Computed values

Task: estimate the r²SCAN result for the (110) surface of Hf3Ge2 (P4/mbm) (ending in Ge over Hf2Ge2).
Answer: work function 4.50 eV

Q: What does r2SCAN+SOC give for Ni<sub>3</sub>Pt<sub>2</sub>Au (P4/mmm)?
A: The μ<sub>orb</sub> of Au (spins ∥ c) is 0.009 Bohr magnetons and the orbital moment per Au atom (M ∥ a) is 0.022 Bohr magnetons.

Q: What does r²SCAN give for Hf<sub>5</sub>Ru<sub>4</sub>Ir (P4/mmm)?
A: The electronic density of states N(E<sub>F</sub>) with SO coupling is 0.30 per eV per atom and the cohesive energy including spin-orbit coupling is 6.98 eV atom⁻¹.

Task: estimate the r2SCAN+D3(BJ) result for CF<sub>5</sub>NS<sub>2</sub> (P-1).
Answer: longest N–neighbour distance in the first coordination sphere 1.218 Å

Q: What does r²SCAN give for Y3Ag2Zn (P4/mmm)?
A: The C<sub>abs</sub>/V of a small sphere in water (400–700 nm) is 27 μm²/μm³ and the C<sub>abs</sub>/V of a small sphere in water (700–1350 nm) is 7.8 μm²/μm³.

Task: estimate the r²SCAN result for ThIrSi<sub>3</sub> (I4mm).
Answer: ħω_max 55 meV

Task: estimate the r²SCAN result for TbMn<sub>6</sub>Sn<sub>6</sub> (P6/mmm).
Answer: per-atom electron population of the occupied Tb(5d) states 2.5, centre of gravity of the occupied Tb 5d states with respect to the Fermi energy -2.51 eV, per-atom electron population of the occupied Mn(3d) states 5.7, centre of gravity of the occupied Mn 3d states with respect to the Fermi energy -3.00 eV, per-atom electron population of the occupied Sn(5s) states 1.5 and centre of gravity of the occupied Sn 5s states with respect to the Fermi energy -7.73 eV

Task: estimate the r²SCAN result for ordered ZnSn<sub>0.5</sub>Ge<sub>0.5</sub>As<sub>2</sub> (I-4) (600 K).
Answer: intragranular κ<sub>lat</sub> along the a axis (grain size 100 nm) 3.8 W/(m·K), b-axis lattice thermal conductivity of a single 100 nm grain 3.8 W/(m·K) and lattice contribution to the thermal conductivity along c within one grain of size 100 nm 3.7 W/(m·K)

Q: What does r2SCAN shifted to the HSE06 gap give for lanthanum fluoride molybdate (LaMoO<sub>4</sub>F) (P2<sub>1</sub>/c)?
A: The zero-frequency electronic refractive index is 1.91, the electronic dielectric constant is 3.65, the index of refraction at 589 nm is 1.95, the long-wavelength birefringence is 0.048, the birefringence at 589 nm is 0.052 and the reciprocal dispersive power is 32.

Task: estimate the r2SCAN+rVV10 result for Cs<sub>2</sub>PaI<sub>4</sub>Cl<sub>2</sub> (C2/m).
Answer: calculated E<sub>gap</sub> 1.12 eV

Q: What does r2SCAN+SOC give for valence-band holes in In<sub>7</sub>GeIrO<sub>8</sub> (F-43m) (remark: The undoped crystal's own electrons and holes change the coefficient by 10 μV/K or more up to 10¹⁸ per cm³ at 600 K and up to 10²⁰ at 900 K, and the second set's often at heavier doping and lower temperature too. Those values, of which some even have their sign reversed, hang on the gap, and on giving electrons and holes the same relaxation time. r2SCAN usually makes a gap too narrow. HSE06 gives these bands a gap of 1.29 eV; The holes are so heavy that they may hop rather than move in bands, which the calculation assumes)?
A: The thermopower S with 1e+18 carriers/cm³ at 300 K is 773 uV/K, the thermopower S with 1e+19 carriers/cm³ at 300 K is 574 uV/K, the thermopower S with 1e+20 carriers/cm³ at 300 K is 376 uV/K and the thermopower S with 1e+21 carriers/cm³ at 300 K is 181 uV/K.

Task: estimate the r²SCAN result for scandium(III) selenide (Sc<sub>2</sub>Se<sub>3</sub>) (C2/m).
Answer: 11 component of the elastic stiffness tensor in Voigt notation 106 GPa, 12 component of the elastic stiffness tensor in Voigt notation 25.0 GPa, 13 component of the elastic stiffness tensor in Voigt notation 28.2 GPa, 22 component of the elastic stiffness tensor in Voigt notation 109 GPa, 23 component of the elastic stiffness tensor in Voigt notation 28.8 GPa and 33 component of the elastic stiffness tensor in Voigt notation 92.4 GPa